| Formula | Symmetry | Theory | Result |
|---|---|---|---|
| Pt<sub>3</sub>Te<sub>2</sub> | No. 155 | PBEsol + spin-orbit coupling | plasma energy 3.5 eV; root mean square Fermi speed 0.54 ×10⁶ m/s; states of both spins at Fermi level 0.33 per eV per atom; electron phonon coupling lambda 0.25; transport electron phonon coupling 0.25; phonon energy below which half of the transport coupling lies 11 meV |
| V2WMo2 | R-3m | PBEsol + spin-orbit coupling | plasma energy (a) 6.5 eV; plasma energy (c) 5.4 eV |